Calculated properties

- SnCu4Mg(110) surface [F-43m], a half layer of Cu termination above MgCu2Sn: r2SCAN meta-GGA E_surf 1.39 J/m2
- La3CuN3 [P4/mmm], (210) surface: r2SCAN meta-GGA E_surf 1.00 J/m2
- LaCoGe3 [I4mm], (100) surface, 6.5 Å film: r²SCAN+rVV10 E_surf 1.28 J/m2
- Sr2La2Mn3AlSi4B12 [C2], (310) surface: r2SCAN meta-GGA E_surf 1.41 J/m2